## BiCaSb₂TeZn₃ in #164
r2SCAN meta-GGA results
unit cell volume: 459.2 Å³
number of atoms in the cell: 16

## N₂OSn₂Ti in #139
GGA-PBEsol results
unit cell volume: 159.1 Å³
number of atoms in the cell: 12
volume per atom: 13.26 Å³

## ordered In₂Se₀.₅S₂.₅ in #74
r2SCAN meta-GGA results
unit cell volume (80 atoms): 1946 Å³
volume per atom: 24.33 Å³

## CY₅ in #12
SevenNet-l3i5 (machine-learned potential) results
unit cell volume: 333.8 Å³
number of formula units Z: 2

## Hg₃Mg₃S₄Se₂ in #99
GGA-PBEsol results
unit cell volume: 239.7 Å³
number of formula units Z: 1
volume per atom: 19.98 Å³

## delta-AuSn in #194
PET-MAD-S 1.6 (machine-learned potential) results
unit cell volume: 91.90 Å³
number of atoms in the cell: 4

## FeSeTe in #31
GGA-PBEsol results
unit cell volume: 108.7 Å³
number of atoms in the cell: 6

## C₄Hf₃Ta in #123
PET-MAD-S 1.6 (machine-learned potential) results
unit cell volume: 96.68 Å³
number of formula units Z: 1

## Ti4Pb2C3 in R-3m
r2SCAN meta-GGA results
unit cell volume (hexagonal axes): 408.0 Å³
number of formula units Z: 3

## AlB₃GaSb₅ in #160
PET-OMAD-S (machine-learned potential) results
unit cell volume (hexagonal axes, Z = 3): 653.4 Å³

## RuCo2 in Amm2
PET-OMat-S (machine-learned potential) results
unit cell volume (Z = 4): 141.6 Å³

## CNTaV in #25
r2SCAN meta-GGA results
unit cell volume: 80.20 Å³
number of formula units Z: 2
volume per atom: 10.02 Å³

## AgNi in #187
PET-OMat-S (machine-learned potential) results
unit cell volume (Z = 1): 28.52 Å³

## CN₂Nb₂Ta₂ in #44
r2SCAN+SOC results
unit cell volume: 168.7 Å³
number of atoms in the cell: 14
volume per atom: 12.05 Å³

## GdS₃Sc in #62
GGA-PBEsol results
unit cell volume: 414.2 Å³
number of formula units Z: 4

## C₄Hf₂TiW in #12
GGA-PBE results
unit cell volume: 181.4 Å³
number of atoms in the cell: 16